Calculations on Mg2SrBa3Si4O14 (Cm) (temp. 300 K) with DFT (r2SCAN) yield a phonon frequency below which 50% of the heat is carried for a grain size of 100 nm of 57 1/cm and a phonon frequency below which 90% of the heat is carried for a grain size of 100 nm of 457 1/cm.